Calculated properties

Within r2SCAN+rVV10 shifted to the HSE06 gap, Tl5CmS4 [No. 12] is found to have a calculated E_onset − Eg of 0.97 eV, a direct absorption onset at α = 10 μm⁻¹ of 2.13 eV, an optical absorption coefficient for vertical transitions at a wavelength of 589 nm of 8.4 per μm and an ideal solar conversion efficiency of a 0.5 micron thick PV cell without phonon-assisted absorption of 10.0 %.

BiRhBr6 [No. 5] was studied in r2SCAN+rVV10 shifted to the HSE06 gap, where its calculated E_onset − Eg equals 0.28 eV, its direct absorption onset at α = 10 μm⁻¹ equals 3.19 eV, its optical absorption coefficient for vertical transitions at a wavelength of 589 nm equals 0.00 per μm and its ideal solar conversion efficiency of a 0.5 micron thick PV cell without phonon-assisted absorption equals 9.8 %.

C22H16N2O2 [No. 2] was studied in r2SCAN+rVV10 shifted to the HSE06 gap, where its calculated E_onset − Eg equals 0.19 eV, its direct absorption onset at α = 10 μm⁻¹ equals 2.14 eV and its ideal solar conversion efficiency of a 0.5 micron thick PV cell without phonon-assisted absorption equals 13.8 %.

Ba3OTe2 [No. 62] was studied in r2SCAN+rVV10 shifted to the HSE06 gap, where its calculated E_onset − Eg equals 0.11 eV, its direct absorption onset at α = 10 μm⁻¹ equals 3.67 eV, its optical absorption coefficient for vertical transitions at a wavelength of 589 nm equals 0.00 per μm and its ideal solar conversion efficiency of a 0.5 micron thick PV cell without phonon-assisted absorption equals 9.7 %.

Within r2SCAN shifted to the HSE06 gap, LaP5 [No. 11] is found to have a calculated E_onset − Eg of 0.31 eV, a direct absorption onset at α = 10 μm⁻¹ of 2.03 eV, an optical absorption coefficient for vertical transitions at a wavelength of 589 nm of 11 per μm and an ideal solar conversion efficiency of a 0.5 micron thick PV cell without phonon-assisted absorption of 14.3 %.

KNaAs3 [No. 69] was studied in r2SCAN+rVV10 shifted to the HSE06 gap, where its calculated E_onset − Eg equals 0.46 eV, its direct absorption onset at α = 10 μm⁻¹ equals 1.04 eV, its optical absorption coefficient for vertical transitions at a wavelength of 589 nm equals 15 per μm and its ideal solar conversion efficiency of a 0.5 micron thick PV cell without phonon-assisted absorption equals 4.7 %.

Within r2SCAN+rVV10 shifted to the HSE06 gap, Cs4PoS [No. 123] is found to have a calculated E_onset − Eg of 0.57 eV, a direct absorption onset at α = 10 μm⁻¹ of 3.22 eV, an optical absorption coefficient for vertical transitions at a wavelength of 589 nm of 0.00 per μm and an ideal solar conversion efficiency of a 0.5 micron thick PV cell without phonon-assisted absorption of 7.9 %.

Within r2SCAN shifted to the HSE06 gap, Ag4AlF7 [No. 12] is found to have a calculated E_onset − Eg of 0.53 eV, a direct absorption onset at α = 10 μm⁻¹ of 5.34 eV, an optical absorption coefficient for vertical transitions at a wavelength of 589 nm of 0.00 per μm and an ideal solar conversion efficiency of a 0.5 micron thick PV cell without phonon-assisted absorption of 4.9 %.

KV3O7 [C2/m] was studied in r2SCAN+U shifted to the HSE06 gap, where its calculated E_onset − Eg equals 0.07 eV, its direct absorption onset at α = 10 μm⁻¹ equals 2.66 eV, its optical absorption coefficient for vertical transitions at a wavelength of 589 nm equals 0.00 per μm and its ideal solar conversion efficiency of a 0.5 micron thick PV cell without phonon-assisted absorption equals 15.5 %.

Sb2Se3 [P21/c] was studied in r2SCAN+rVV10 shifted to the HSE06 gap, where its calculated E_onset − Eg equals 0.34 eV, its direct absorption onset at α = 10 μm⁻¹ equals 2.20 eV, its optical absorption coefficient for vertical transitions at a wavelength of 589 nm equals 7.4 per μm and its ideal solar conversion efficiency of a 0.5 micron thick PV cell without phonon-assisted absorption equals 22.1 %.

TlAgRuF6 [No. 5] was studied in r2SCAN shifted to the HSE06 gap, where its calculated E_onset − Eg equals 0.04 eV, its direct absorption onset at α = 10 μm⁻¹ equals 3.60 eV, its optical absorption coefficient for vertical transitions at a wavelength of 589 nm equals 0.00 per μm and its ideal solar conversion efficiency of a 0.5 micron thick PV cell without phonon-assisted absorption equals 4.5 %.

In2SiS3 [No. 2] was studied in r2SCAN+rVV10 shifted to the HSE06 gap, where its calculated E_onset − Eg equals 0.30 eV, its direct absorption onset at α = 10 μm⁻¹ equals 2.46 eV, its optical absorption coefficient for vertical transitions at a wavelength of 589 nm equals 1.2 per μm and its ideal solar conversion efficiency of a 0.5 micron thick PV cell without phonon-assisted absorption equals 17.0 %.

Within r2SCAN shifted to the HSE06 gap, SrPuN2 [No. 166] is found to have a calculated E_onset − Eg of 0.00 eV, a direct absorption onset at α = 10 μm⁻¹ of 1.87 eV, an optical absorption coefficient for vertical transitions at a wavelength of 589 nm of 21 per μm and an ideal solar conversion efficiency of a 0.5 micron thick PV cell without phonon-assisted absorption of 33.3 %.

Sr2Bi2O2S3 [No. 12] was studied in r2SCAN shifted to the HSE06 gap with spin–orbit coupling, where its calculated E_onset − Eg equals 0.11 eV and its ideal solar conversion efficiency of a 0.5 micron thick PV cell without phonon-assisted absorption equals 25.7 %.

TmPS [Pnma] was studied in r2SCAN shifted to the HSE06 gap (remark: 4f levels left out), where its calculated E_onset − Eg equals 0.01 eV, its direct absorption onset at α = 10 μm⁻¹ equals 2.21 eV, its optical absorption coefficient for vertical transitions at a wavelength of 589 nm equals 6.8 per μm and its ideal solar conversion efficiency of a 0.5 micron thick PV cell without phonon-assisted absorption equals 14.1 %.

Li2SiTe3 [Cmc21] was studied in r2SCAN+rVV10 shifted to the HSE06 gap, where its calculated E_onset − Eg equals 0.40 eV, its direct absorption onset at α = 10 μm⁻¹ equals 2.76 eV, its optical absorption coefficient for vertical transitions at a wavelength of 589 nm equals 0.00 per μm and its ideal solar conversion efficiency of a 0.5 micron thick PV cell without phonon-assisted absorption equals 12.1 %.

CsAg2SbSe4 [No. 23] was studied in r2SCAN+rVV10 shifted to the HSE06 gap, where its calculated E_onset − Eg equals 0.84 eV, its direct absorption onset at α = 10 μm⁻¹ equals 2.62 eV, its optical absorption coefficient for vertical transitions at a wavelength of 589 nm equals 0.79 per μm and its ideal solar conversion efficiency of a 0.5 micron thick PV cell without phonon-assisted absorption equals 14.5 %.

BaGa2SnSe6 [No. 15] was studied in r2SCAN+rVV10 shifted to the HSE06 gap, where its calculated E_onset − Eg equals 0.06 eV, its direct absorption onset at α = 10 μm⁻¹ equals 2.39 eV, its optical absorption coefficient for vertical transitions at a wavelength of 589 nm equals 3.8 per μm and its ideal solar conversion efficiency of a 0.5 micron thick PV cell without phonon-assisted absorption equals 29.0 %.

Within r2SCAN shifted to the HSE06 gap, PbAlOsO6 [No. 149] is found to have a calculated E_onset − Eg of 0.27 eV, a direct absorption onset at α = 10 μm⁻¹ of 1.11 eV, an optical absorption coefficient for vertical transitions at a wavelength of 589 nm of 42 per μm and an ideal solar conversion efficiency of a 0.5 micron thick PV cell without phonon-assisted absorption of 16.2 %.

Al2Sn2Se5 [No. 12] was studied in r2SCAN+rVV10 shifted to the HSE06 gap, where its calculated E_onset − Eg equals 0.60 eV, its direct absorption onset at α = 10 μm⁻¹ equals 1.98 eV, its optical absorption coefficient for vertical transitions at a wavelength of 589 nm equals 14 per μm and its ideal solar conversion efficiency of a 0.5 micron thick PV cell without phonon-assisted absorption equals 17.1 %.

K4U3MoO12 [No. 139] was studied in r2SCAN+U shifted to the HSE06 gap, where its calculated E_onset − Eg equals 0.40 eV, its direct absorption onset at α = 10 μm⁻¹ equals 2.38 eV, its optical absorption coefficient for vertical transitions at a wavelength of 589 nm equals 0.44 per μm and its ideal solar conversion efficiency of a 0.5 micron thick PV cell without phonon-assisted absorption equals 16.6 %.

LiNpNSe [R-3m] was studied in r2SCAN shifted to the HSE06 gap, where its calculated E_onset − Eg equals 0.22 eV, its direct absorption onset at α = 10 μm⁻¹ equals 2.24 eV, its optical absorption coefficient for vertical transitions at a wavelength of 589 nm equals 1.1 per μm and its ideal solar conversion efficiency of a 0.5 micron thick PV cell without phonon-assisted absorption equals 20.6 %.

Na2Ba2BiSb [No. 187] was studied in r2SCAN shifted to the HSE06 gap with spin–orbit coupling, where its calculated E_onset − Eg equals 0.61 eV, its direct absorption onset at α = 10 μm⁻¹ equals 1.52 eV, its optical absorption coefficient for vertical transitions at a wavelength of 589 nm equals 24 per μm and its ideal solar conversion efficiency of a 0.5 micron thick PV cell without phonon-assisted absorption equals 6.3 %.

Bi4GeS7 [No. 8] was studied in r2SCAN+rVV10 shifted to the HSE06 gap, where its calculated E_onset − Eg equals 0.28 eV, its direct absorption onset at α = 10 μm⁻¹ equals 1.90 eV, its optical absorption coefficient for vertical transitions at a wavelength of 589 nm equals 18 per μm and its ideal solar conversion efficiency of a 0.5 micron thick PV cell without phonon-assisted absorption equals 26.3 %.